Within Boltzmann equation in r²SCAN, 2H-CuScO₂ (temperature: 300) is found to have a mean lattice thermal conductivity at 300 K by the Boltzmann equation in r2SCAN of 23.49 W/(m K), a lattice thermal conductivity in its worst direction at 300 K by the Boltzmann equation in r2SCAN of 20.34 W/(m K), a ratio of the best direction's lattice thermal conductivity to the worst's at 300 K by the Boltzmann equation in r2SCAN of 1.46, a mean width of the phonons, as a share of their frequency, at 300 K by the Boltzmann equation in r2SCAN of 1.50 % and a share of the lattice thermal conductivity that is tunnelling between modes at 300 K by the Boltzmann equation in r2SCAN of 1.00 %.
Within Meep, on r²SCAN, Mn₅Sn₇ (I4mm, tetragonal) is found to have a contrast of the mask's dense lines of 92.1 % and a mask's difference in best focus between two pitches of 14.0 nm.
the rutile RuO₂(100)/cubic Li₂Te(111) contact, lattice match 3 was studied in r²SCAN+rVV10 with HSE06 band edges (remark: this method failed a lab check: a barrier's change between two metals on one substrate), where its electron barrier equals 2.75 eV and its hole barrier equals 0.168 eV.
La₂RuIn (Amm2, orthorhombic) was studied in DFT-r2SCAN, where its permittivity at 633 nm (ε1) equals -0.41 and its permittivity at 633 nm (ε2) equals 24.